FeCo$_{2}$ (space group I4/mmm, tetragonal), (102)-oriented surface
functional: DFT (r2SCAN)
workfunction: 4.49 eV

Cr$_{2}$Pd$_{5}$Pt$_{5}$ (space group C2/m, monoclinic)
functional: DFT (r2SCAN)
formation energy: -0.20 eV atom⁻¹

lanthanum gallium garnet (La$_{3}$Ga$_{5}$O$_{12}$) (space group Ia$\bar{3}$d, cubic)
functional: DFT (r2SCAN)
atomic volume: 12.7 Å³ per atom

TlCdVCl$_{6}$ (space group C2/c, monoclinic)
functional: r2SCAN+U+rVV10 shifted to the HSE06 gap
theoretical absorption onset relative to the band gap: 0.06 eV
energy at which direct absorption first reaches 10 per micrometre: 4.23 eV
optical absorption coefficient for vertical transitions at a wavelength of 589 nm: 0.00 per μm
limiting efficiency of a 0.5-micrometre-thick solar cell based on the direct absorption spectrum: 7.3 %

MgHfSiO$_{5}$ (space group Cc, monoclinic), 4 GPa
functional: hybrid DFT (HSE06)
theoretical lowest direct bandgap: 6.286 eV

GdThB8 (space group Cmmm)
functional: DFT (r2SCAN)
electric field gradient V$_{zz}$ at Gd: -5.65 ×10²¹ V/m²
η of the EFG at Gd: 0.93
Gd NQCC (absolute value): 174 MHz
highest Gd NQR frequency: 98.5 MHz
electric field gradient V$_{zz}$ at Th: 18.6 ×10²¹ V/m²
η of the EFG at Th: 0.48

CaLaAuTe$_{3}$ (space group P2$_{1}$/m, monoclinic)
functional: r2SCAN+rVV10
stiffness matrix element C$_{11}$: 51.8 GPa
stiffness matrix element C$_{12}$: 25.5 GPa
stiffness matrix element C$_{13}$: 31.3 GPa
stiffness matrix element C$_{22}$: 83.2 GPa
stiffness matrix element C$_{23}$: 24.3 GPa
stiffness matrix element C$_{33}$: 57.3 GPa

Rb2TeSe4 (space group C2/m)
functional: r2SCAN+rVV10 and r2SCAN
Fröhlich α (electrons): 1.80
electron polaron binding energy: 32 meV
electron-polaron mass m$_{pol}$: 0.90 m_e
⟨ħω_LO⟩: 17 meV